Formula & Symmetry & Functional & Result \\
\hline
BaTeS$_{3}$ & Pna2$_{1}$ & r2SCAN+rVV10 and r2SCAN & electron Frohlich coupling 1.16; electron polaron binding 31 meV; electron polaron mass 0.56 m_e; hole Frohlich coupling 1.13; hole polaron binding 30 meV; hole polaron mass 0.51 m_e \\
Li$_{2}$C$_{6}$H$_{4}$O$_{8}$S$_{2}$·2H$_{2}$O & P$\bar{1}$ & r2SCAN+rVV10 and r2SCAN & electron Frohlich coupling 6.11; hole Frohlich coupling 7.98; mean longitudinal polar phonon 77 meV \\